Ag1 Au1 C1 F6 (space group P-1) by r²SCAN+rVV10 -> calculated lowest direct bandgap 2.34 eV
LaRu3Si2 (space group P6/mmm), (0001) surface, ending in half a plane of LaSi2 over 3 Ru by DFT-r2SCAN -> surface formation energy 2.29 J/m^2
P-3m1 CaCd2As2(10-11) on P-4m2 AlInP2(100) [zincblende (110)] by r²SCAN+rVV10 -> work of separation per unit area 0.576 J/m^2, minimum atom–atom distance between film and substrate 2.49 Å, interfacial dipole -0.887 eV
Pd3 Se5 W1 (space group R3) by DFT-HSE06 -> N(E) within ~0.2 eV of E_F 0.292 states/eV per atom
Cr1 Pt6 Sc1 (space group P4/mmm) by DFT-r2SCAN -> density of states at the Fermi level 1.06 per eV per atom
Al1 Ca2 Ga1 O5 (space group Ima2), at 300 K by DFT-r2SCAN -> frequency at which the normalised accumulated lattice thermal conductivity for 100 nm crystallites reaches 50% 91 1/cm, frequency at which the normalised accumulated lattice thermal conductivity for 100 nm crystallites reaches 90% 440 1/cm
Pd1 Sb1 Sr1 (space group P-6m2) by r²SCAN+rVV10 -> 400–700 nm absorption cross section per volume of a sphere in water in the small-particle limit 22 μm²/μm³, 700–1350 nm absorption cross section per volume of a sphere in water in the small-particle limit 12 μm²/μm³
Al2 Ir1 (space group C2/m) by DFT-r2SCAN -> e-ph coupling constant 0.582, electron mean free path at 300 K 5.713 nm
Na2CaV4O12 (space group P4/nbm), at 300 K by DFT-r2SCAN -> cubic force at classical thermal amplitudes (% of harmonic) 15, percentage contribution of four-phonon processes to the scattering of heat-carrying phonons 16, off-diagonal contribution to lattice thermal conductivity in percent 26
Ga3 La4 Si5 (space group Cm), on the lattice of Sc4Ga3Si5 by PET-OMat-S (machine-learned potential) -> min. optical phonon freq. at Γ (imag. as negative) 15.90 1/cm
Co1 Zn1 Zr1 (space group Cmcm), +0.8% uniaxial strain along [001] by MACE-MPA-0 (machine-learned potential) -> min. optical phonon freq. at Γ (imag. as negative) 117.5 1/cm
Si5C (space group P3m1), +1.6% biaxial strain in the (0001) plane by DFT-HSE06 -> volume per atom 17.1 A^3/atom
Fm-3m HfN(100) on F-43m LiZnN(100) by r²SCAN+rVV10 (remark: this method failed a lab check: work of separation) -> work of separation per unit area 2.52 J/m^2
Ag2 Ba1 Ge1 S2 Se2 (space group C2), p-type transport by HSE06 with spin–orbit coupling -> (S²σ/τ)_max at T = 300 K 2.8 ×10¹⁰ W/(m K² s), (S²σ/τ)_max at T = 600 K 7.7 ×10¹⁰ W/(m K² s), (S²σ/τ)_max at T = 900 K 14 ×10¹⁰ W/(m K² s)
Cr3Si-type Mo3Os by DFT-r2SCAN -> plasma energy ħω_p 5.09 eV, root-mean-square Fermi velocity 4.14 ×10⁵ m/s, electrical resistivity times electron MFP 8.31 ×10⁻¹⁶ Ω m²
Ba1 Ca2 Te3 (space group P-3m1) by r²SCAN and r²SCAN+rVV10 -> clamped-ion dielectric permittivity ε(∞) 5.83, ionic dielectric constant 5.59, refractive index 2.42, n_max − n_min 0.021, reflectance in the transparent region below the gap 0.172, α_e 31.3 Å³ per formula unit